Simulation summary

[r²SCAN] ZnF2 (I-42d, #122): total magnetic moment = 0.00 μB/formula unit
[r2SCAN+rVV10] Rb3Gd2ScO6 (C2/m, #12): total magnetic moment = 0.00 μB/formula unit
[LDA] Li6MnCl8 (Fm-3m) (remark: other calculations of this phase find no net moment): total spin moment = 5.00 μB per formula unit
[r2SCANh] KSrTiRuO6 (F-43m): net moment per formula unit = 0.00 μB
[r2SCANh] Li2CeN2 (P-3m1, #164): total magnetic moment per formula unit = 0.00 μB
[AM05] Fe12Pt3Pd (I4/mmm, #139) (remark: another spin order may be lower): net moment per formula unit = 32.52 μB
[r2SCAN+rVV10] Cs2PoBr6 (Fm-3m): net magnetic moment per formula unit = 0.00 μB
[GGA-PBEsol] Ba2CrNbS6 (Fm-3m) (remark: not the ground state): net magnetic moment = 2.84 μB/formula unit